Calculated properties

At the r2SCAN level, ZnEuSbF (space group P4/nmm) (calculated at 300 K) shows a phonon thermal conductivity (κph) of 2.5 W/m·K, an isotopically pure κph of 2.5 W/m·K, a κL at 100 nm grain size of 1.9 W/m·K, a lattice thermal diffusivity αL of 1.3 mm²/s, a ρc_v of 1.87 MJ/(m³ K) and an anharmonic phonon line width in % of frequency (heat-capacity-weighted average) of 2.9.
According to r2SCAN+rVV10 with HSE06 band edges, V(Se) in Ga4CdSb4Se (space group R3m) (under the most favorable growth conditions for the defect) has an energy of defect formation with the Fermi level at the gap centre of 1.46 eV.
At the r2SCAN+rVV10 level, K2CdSb(SH)S3 (space group P-1) shows a vibrational free energy at 50 K of 48 meV/atom, a vibrational free energy at 100 K of 43 meV/atom, a vibrational free energy at 200 K of 21 meV/atom, a vibrational free energy at 298 K of -10 meV/atom, a vibrational free energy at 600 K of -148 meV/atom and a vibrational free energy at 1000 K of -388 meV/atom.
At the r2SCAN level, Mg3Pd7As4 (space group C2/m) shows a G of 29 GPa and a tensile modulus of 80 GPa.